DFT results

## InLa<sub>2</sub>Pd<sub>2</sub> (Cmmm)
r2SCAN results
conventional cell volume: 254.5 Å³
number of formula units Z: 2

## alpha-GeSe
rev-vdW-DF2 results
volume of the conventional unit cell (8 atoms): 189.2 Å³

## SbSiZr (P4/nmm)
r2SCAN results
unit-cell volume (6 atoms): 122.3 Å³

## Bi<sub>2</sub>S<sub>2</sub>Te (R3m)
r2SCAN+rVV10 results
cell volume (hexagonal axes): 432.9 Å³
number of formula units Z: 3

## Hg3Zn (P63/m)
r2SCAN results
volume of the unit cell: 183.3 Å³
number of formula units Z: 2

## Hf<sub>2</sub>N<sub>4</sub>Tl<sub>3</sub>Zr<sub>4</sub> (P-6m2)
r2SCAN results
conventional cell volume: 213.7 Å³
number of formula units Z: 1

## Pt<sub>8</sub>Ti (I4/mmm)
PBEsol results
unit cell volume (Z = 2): 268.1 Å³

## CoN<sub>2</sub>Ti (C2/m)
r2SCAN results
cell volume V: 71.68 Å³
number of atoms in the cell: 8

## CdSiN2 (P-6m2)
r2SCAN+rVV10 results
cell volume V (4 atoms): 56.56 Å³
volume per atom: 14.14 Å³

## Cu<sub>4</sub>O<sub>8</sub>Y (P-1)
r2SCAN results
unit cell volume: 154.7 Å³
number of formula units Z: 1
volume per atom: 11.90 Å³

## Tm3Sb (P42/n)
PBEsol results
unit cell volume: 867.8 Å³
number of atoms in the cell: 32

## AlAs<sub>4</sub>GaIn<sub>4</sub>Sb<sub>2</sub> (P1)
PET-OMAD-S (machine-learned potential) results
conventional cell volume: 338.7 Å³
number of atoms in the cell: 12